1. Ba2EuNpO6 (P-1): r²SCAN+U (remark: One structure of this formula that might lie lower, Ba2EuNpO6 (structure by analogy, space group P2_1/c, with 20 atoms in its primitive cell), went uncalculated, so the energy above the hull may be too low) hull distance 0.0 meV/atom
2. C30H30HgN4 (P-1, No. 2): r²SCAN+rVV10 hull distance 195 meV/atom, cohesive energy 4.93 eV per atom, density ρ 1.82 g cm⁻³, formation energy with SOC 0.015 eV per atom
3. GdLaO2Cl2 (P4mm, No. 99): DFT-r2SCAN hull distance 13 meV/atom, cohesive energy 6.14 eV per atom, density ρ 5.95 g cm⁻³
4. ULiNaBr6 (P-31c, No. 163): r²SCAN+U hull distance 4 meV/atom, density ρ 4.40 g cm⁻³
5. AgInTeS (Cc): r²SCAN+rVV10 hull distance 34 meV/atom, cohesive energy 3.27 eV per atom, density ρ 5.58 g cm⁻³, formation energy with SOC -0.419 eV per atom
6. scheelite CrHoO4: r²SCAN+U (remark: 4f levels left out) hull distance 10 meV/atom, density ρ 6.74 g cm⁻³, total magnetization excluding 4f moments 0.00 μB per formula unit
7. MgCaSrSbAs (Cmc21, No. 36): r²SCAN+rVV10 hull distance 0.0 meV/atom, cohesive energy 3.57 eV per atom, density ρ 4.07 g cm⁻³, formation energy with SOC -1.206 eV per atom
8. RuMnBa2O6 (C2/m, No. 12): r²SCAN+U hull distance 0.0 meV/atom, density ρ 6.56 g cm⁻³
9. YAcB2O6 (C2/c, No. 15): DFT-r2SCAN hull distance 27 meV/atom, cohesive energy 7.05 eV per atom, density ρ 5.77 g cm⁻³, formation energy with SOC -3.342 eV per atom
10. SrZnNi(PO4)2 (P-1): r²SCAN+U hull distance 3 meV/atom, density ρ 4.35 g cm⁻³
11. V2FeO6 (P-1, No. 2): r²SCAN+U hull distance 26 meV/atom, density ρ 4.16 g cm⁻³
12. ThTl3F7 (Cm, No. 8): DFT-r2SCAN hull distance 40 meV/atom, cohesive energy 4.72 eV per atom, density ρ 7.09 g cm⁻³, formation energy with SOC -2.998 eV per atom
13. ordered Rb0.5K0.5O3 (C2/m, No. 12): DFT-r2SCAN hull distance 0.0 meV/atom, cohesive energy 3.06 eV per atom, density ρ 2.56 g cm⁻³
14. Mn2CuTl3Cl8 (P-3m1, No. 164): r²SCAN+U+rVV10 hull distance 106 meV/atom, density ρ 4.73 g cm⁻³, formation energy with SOC -1.161 eV per atom
15. Co3CuTl2F12 (P1, No. 1): r²SCAN+U hull distance 51 meV/atom, density ρ 5.30 g cm⁻³, formation energy with SOC -2.095 eV per atom
16. TiZrPb2O6 (R3, No. 146): DFT-r2SCAN hull distance 32 meV/atom, cohesive energy 5.92 eV per atom, density ρ 7.93 g cm⁻³, formation energy with SOC -2.549 eV per atom